Calculated properties

- magnesium aluminum selenide (Mg2Al2Se5) [P-3m1]: r2SCAN+rVV10 constant-volume heat capacity at 50 K 59.4 J/(mol K), constant-volume heat capacity at 100 K 127.8 J/(mol K), constant-volume heat capacity at 200 K 186.3 J/(mol K), constant-volume heat capacity at 298 K 205.2 J/(mol K), constant-volume heat capacity at 600 K 219.6 J/(mol K), constant-volume heat capacity at 1000 K 222.3 J/(mol K)
- Cs2KBP2 [C2/m]: r2SCAN+rVV10 constant-volume heat capacity at 50 K 72.6 J/(mol K), constant-volume heat capacity at 100 K 102.6 J/(mol K), constant-volume heat capacity at 200 K 124.8 J/(mol K), constant-volume heat capacity at 298 K 133.8 J/(mol K), constant-volume heat capacity at 600 K 143.4 J/(mol K), constant-volume heat capacity at 1000 K 147.0 J/(mol K)
- Nb5Ge3 [I4/mcm]: DFT-r2SCAN constant-volume heat capacity at 50 K 40.8 J/(mol K), constant-volume heat capacity at 100 K 115.2 J/(mol K), constant-volume heat capacity at 200 K 171.2 J/(mol K), constant-volume heat capacity at 298 K 185.6 J/(mol K), constant-volume heat capacity at 600 K 196.0 J/(mol K), constant-volume heat capacity at 1000 K 198.4 J/(mol K)
- iseite (Mn2Mo3O8): r2SCAN+U constant-volume heat capacity at 50 K 25 J/(mol K), constant-volume heat capacity at 100 K 84 J/(mol K), constant-volume heat capacity at 200 K 186 J/(mol K), constant-volume heat capacity at 298 K 242 J/(mol K), constant-volume heat capacity at 600 K 299 J/(mol K), constant-volume heat capacity at 1000 K 315 J/(mol K)
- cesium silver lead fluoride (Cs2AgPbF6) [Fm-3m]: DFT-r2SCAN constant-volume heat capacity at 50 K 111 J/(mol K), constant-volume heat capacity at 100 K 181 J/(mol K), constant-volume heat capacity at 200 K 225 J/(mol K), constant-volume heat capacity at 298 K 238 J/(mol K), constant-volume heat capacity at 600 K 246 J/(mol K), constant-volume heat capacity at 1000 K 248 J/(mol K)
- Lu4Zr3O12 [P-1]: DFT-r2SCAN constant-volume heat capacity at 50 K 61 J/(mol K), constant-volume heat capacity at 100 K 156 J/(mol K), constant-volume heat capacity at 200 K 298 J/(mol K), constant-volume heat capacity at 298 K 370 J/(mol K), constant-volume heat capacity at 600 K 443 J/(mol K), constant-volume heat capacity at 1000 K 462 J/(mol K)
- MoSi2-type Ti2Zn [I4/mmm]: DFT-r2SCAN constant-volume heat capacity at 50 K 16.5 J/(mol K), constant-volume heat capacity at 100 K 42.9 J/(mol K), constant-volume heat capacity at 200 K 63.6 J/(mol K), constant-volume heat capacity at 298 K 69.6 J/(mol K), constant-volume heat capacity at 600 K 73.5 J/(mol K), constant-volume heat capacity at 1000 K 74.4 J/(mol K)
- Nb-Co-Ni compound Nb4CoNi [I422]: DFT-r2SCAN constant-volume heat capacity at 50 K 33.0 J/(mol K), constant-volume heat capacity at 100 K 90.0 J/(mol K), constant-volume heat capacity at 200 K 129.6 J/(mol K), constant-volume heat capacity at 298 K 140.4 J/(mol K), constant-volume heat capacity at 600 K 147.0 J/(mol K), constant-volume heat capacity at 1000 K 148.8 J/(mol K)
- barium strontium palladium oxide (BaSrPdO3) [C2/m]: DFT-r2SCAN constant-volume heat capacity at 50 K 33.6 J/(mol K), constant-volume heat capacity at 100 K 75.6 J/(mol K), constant-volume heat capacity at 200 K 114.6 J/(mol K), constant-volume heat capacity at 298 K 130.2 J/(mol K), constant-volume heat capacity at 600 K 144.0 J/(mol K), constant-volume heat capacity at 1000 K 147.6 J/(mol K)
- Sr2Fe3O3Se2 [Pbam]: DFT-r2SCAN constant-volume heat capacity at 50 K 62 J/(mol K), constant-volume heat capacity at 100 K 139 J/(mol K), constant-volume heat capacity at 200 K 203 J/(mol K), constant-volume heat capacity at 298 K 225 J/(mol K), constant-volume heat capacity at 600 K 243 J/(mol K), constant-volume heat capacity at 1000 K 247 J/(mol K)
- zinc cobalt iron oxide (Zn3CoFe8O16) [P-4m2]: r2SCAN+U constant-volume heat capacity at 50 K 56 J/(mol K), constant-volume heat capacity at 100 K 193 J/(mol K), constant-volume heat capacity at 200 K 423 J/(mol K), constant-volume heat capacity at 298 K 540 J/(mol K), constant-volume heat capacity at 600 K 652 J/(mol K), constant-volume heat capacity at 1000 K 680 J/(mol K)
- Rb2Ti(IO3)6 [R-3]: DFT-r2SCAN constant-volume heat capacity at 50 K 148 J/(mol K), constant-volume heat capacity at 100 K 286 J/(mol K), constant-volume heat capacity at 200 K 443 J/(mol K), constant-volume heat capacity at 298 K 526 J/(mol K), constant-volume heat capacity at 600 K 624 J/(mol K), constant-volume heat capacity at 1000 K 653 J/(mol K)
- Mo3B2 [P4/mbm]: DFT-r2SCAN constant-volume heat capacity at 50 K 11.0 J/(mol K), constant-volume heat capacity at 100 K 42.0 J/(mol K), constant-volume heat capacity at 200 K 80.0 J/(mol K), constant-volume heat capacity at 298 K 99.0 J/(mol K), constant-volume heat capacity at 600 K 117.0 J/(mol K), constant-volume heat capacity at 1000 K 122.0 J/(mol K)
- sodium copper manganese selenide (NaCuMnSe2) [P3m1]: DFT-r2SCAN constant-volume heat capacity at 50 K 49.0 J/(mol K), constant-volume heat capacity at 100 K 90.5 J/(mol K), constant-volume heat capacity at 200 K 114.0 J/(mol K), constant-volume heat capacity at 298 K 119.5 J/(mol K), constant-volume heat capacity at 600 K 123.5 J/(mol K), constant-volume heat capacity at 1000 K 124.5 J/(mol K)
- GeSi2As4 [I-42m]: DFT-r2SCAN constant-volume heat capacity at 50 K 43.4 J/(mol K), constant-volume heat capacity at 100 K 92.4 J/(mol K), constant-volume heat capacity at 200 K 140.7 J/(mol K), constant-volume heat capacity at 298 K 157.5 J/(mol K), constant-volume heat capacity at 600 K 170.1 J/(mol K), constant-volume heat capacity at 1000 K 172.9 J/(mol K)
- Bi2(SeO4)(TeO3)2 [C2/c]: DFT-r2SCAN constant-volume heat capacity at 50 K 86 J/(mol K), constant-volume heat capacity at 100 K 159 J/(mol K), constant-volume heat capacity at 200 K 244 J/(mol K), constant-volume heat capacity at 298 K 291 J/(mol K), constant-volume heat capacity at 600 K 346 J/(mol K), constant-volume heat capacity at 1000 K 363 J/(mol K)